Simulation summary

[HSE06] Cu2 Sb2 Th1 (#164) (remark: doubtful: it includes the strain energy of another functional's geometry): formation energy = -0.54 eV per atom
[rVV10] S1 Si1 Te1 (#166), under biaxial strain of +1.5% in the (0001) plane (remark: without LO-TO splitting): highest zone-center phonon = 384 cm⁻¹
[r²SCAN] Rh6 Ru1 V3 (#11): computed band gap = 0.00 eV
[rev-vdW-DF2] B2 F2 O3 Pb1 (#157): volume = 10.5 Å³ per atom
[r²SCAN] C3 Cl3 Cs1 O3 Os1 (#14): hole mass (along a) = 19 m_e, hole mass (along b) = 26 m_e, hole mass (along c) = 38 m_e
[r2SCAN + SOC] sodalite-type Sr4Al6O12Te: valence split off energy = 0.58 eV, valence spin splitting = 0.00 meV, conduction spin splitting = 0.00 meV
[r2SCAN+rVV10] ordered Rb1.5Li0.5TlI3 (#12): mean Bader charge (Rb) = 0.81 e, mean Bader charge (Li) = 0.93 e, mean Bader charge (Tl) = 0.58 e, mean Bader charge (I) = -0.76 e
[r2SCAN shifted to the HSE06 gap] KAg2AsO4 (I-42m): refractive index at long wavelengths = 1.88, electronic permittivity = 3.53, refractive index at 589 nm = 1.94, birefringence at long wavelengths = 0.036, birefringence at 589 nm = 0.043, onset of direct absorption at 1 per μm = 2.89 eV